Computed values

Task: estimate the GGA-PBEsol result for SrAl3Si (I4mm).
Answer: unit-cell volume (Z = 2) 208.4 Å³ and volume per atom 20.84 Å³

Q: What does r²SCAN give for Th3C2As (Fddd, #70)?
A: The cell volume V (96 atoms) is 2118 Å³.

Task: estimate the r²SCAN+rVV10 result for DySm2K3S6 (C2/m, #12).
Answer: unit cell volume 628.8 Å³ and number of formula units Z 2

Q: What does r²SCAN+D3(BJ) give for In2SnSi3O11 (P1)?
A: The volume of the unit cell is 236.2 Å³, the number of atoms in the cell is 17 and the volume per atom is 13.89 Å³.

Q: What does r²SCAN give for ZrCeAs4 (P21/m, #11)?
A: The cell volume V (Z = 2) is 251.8 Å³ and the volume per atom is 20.98 Å³.

Task: estimate the DFT-LDA result for pilsenite (Bi4Te3) (R-3m, #166).
Answer: volume of the conventional unit cell (hexagonal axes) 699.4 Å³ and number of atoms in the cell 21

Q: What does MACE-MPA-0 (machine-learned potential) give for cinnabar-type mercury(II) selenide?
A: The unit-cell volume is 175.3 Å³ and the number of atoms in the cell is 6.

Task: estimate the GGA-PBEsol result for NaNO2 (Imm2).
Answer: cell volume V (Z = 2) 108.0 Å³ and volume per atom 13.50 Å³

Q: What does vdW-DF2 give for ordered In0.8Al0.2N (I-4m2, #119)?
A: The volume of the conventional unit cell is 314.0 Å³, the number of atoms in the cell is 20 and the volume per atom is 15.70 Å³.

Task: estimate the EAM (force field) result for Ni3Ag4Co (Pm, #6).
Answer: conventional cell volume 115.9 Å³ and number of formula units Z 1

Task: estimate the r²SCAN+rVV10 result for ordered Cs0.5Rb1.5InI3 (C2/m, #12).
Answer: cell volume 1141 Å³ and number of atoms in the cell 24

Q: What does r²SCAN give for GaAl7As8 (Pmm2)?
A: The cell volume is 365.7 Å³ and the number of formula units Z is 1.